NaRhTe2 (No. 164) by r2SCAN => computed band gap 0.5 eV
La2IrAuC (No. 123) by HSE06 => computed band gap 0.0 eV
CaGa2WTe6 (P-1) by r2SCAN => computed band gap 0.0 eV
TlPb2LaBr8 (No. 10) by HSE06 => computed band gap 3.5 eV
BeCd2ZnSe4 (R3m) by HISS+SOC => computed band gap 2.2 eV
Sr3PdP4 (No. 71) by HSE06 => computed band gap 0.0 eV
SrCaN (No. 11) by r²SCAN+rVV10 => computed band gap 0.0 eV
In2BiSb (No. 115) by HSE06 => computed band gap 0.0 eV